According to r2SCAN meta-GGA, lead telluride (PbTe) (space group No. 194) has a volume of the conventional unit cell (4 atoms) of 141.0 Å³ and a volume per atom of 35.25 Å³.
According to SevenNet-l3i5 (machine-learned potential), CsIrO2 (space group P-3m1) has a volume of the conventional unit cell (Z = 1) of 64.08 Å³.
At the N12 level, AlB2-type TiB2 (space group P6/mmm) shows a volume of the conventional unit cell (Z = 1) of 25.02 Å³ and a volume per atom of 8.340 Å³.
According to r2SCAN meta-GGA, intermetallic CoPt7 (space group No. 225) has a volume of the conventional unit cell of 478.4 Å³, a number of formula units Z of 4 and a volume per atom of 14.95 Å³.
At the HSE06 hybrid DFT level, LiCaBN2 (space group No. 119) shows a volume of the conventional unit cell of 161.9 Å³, a number of atoms in the cell of 10 and a volume per atom of 16.19 Å³.
According to r2SCAN+rVV10, LiTi3As2Te2 (space group No. 166) has a volume of the conventional unit cell (hexagonal axes) of 475.4 Å³, a number of atoms in the cell of 24 and a volume per atom of 19.81 Å³.
According to LAK, intermetallic VW (space group No. 221) has a volume of the conventional unit cell (2 atoms) of 29.69 Å³.
At the r2SCAN meta-GGA level, TiP-type HfAs shows a volume of the conventional unit cell of 158.1 Å³, a number of formula units Z of 4 and a volume per atom of 19.76 Å³.